{"formula": "film of HfN(100) (Fm3̄m) on AlSb(110) (F4̄3m)", "xc": "r²SCAN+rVV10", "shortest interfacial contact distance [Å]": 2.94, "interface dipole [eV]": -2.66}